Computed values

r²SCAN with HSE06 band edges predicts that a Cl substitutional on O in strontianite (CO<sub>3</sub>Sr) (space group Pnma, no. 62) (multiplicity 4, Wyckoff letter c, fractional position 0.1, 0.25, 0.59) has an E(+/0) - E<sub>VBM</sub> of 3.26 eV, a donor ionization energy (+/0) of 3.18 eV, an acceptor ionization energy (0/-) of 3.49 eV and an E<sub>CBM</sub> - E(0/-) of 2.96 eV.
rMS-RPBEl predicts that a Mo substitutional on Cr in cubic CrFrN<sub>2</sub> (space group Fd-3m, no. 227) (site fraction 1/8) (remark: doubtful: it includes the strain energy of another functional's geometry) has a substitutional energy of -0.51 eV.
r2SCAN meta-GGA gives HfTaRu2 (space group Fm-3m) a Hf 5d projected DOS at the Fermi level (states/eV per Hf atom) of 0.40, a Ta 5d projected DOS at the Fermi level (states/eV per Ta atom) of 0.78 and a Ru 4d projected DOS at the Fermi level (states/eV per Ru atom) of 0.84.
r²SCAN with HSE06 band edges predicts that Br on S's site in marcasite FeS2 (space group Pnnm) has a number of unpaired electrons per defect of charge +1 of 0.00, a number of unpaired electrons per defect of charge 0 of 1 and a number of unpaired electrons per defect of charge -1 of 0.00.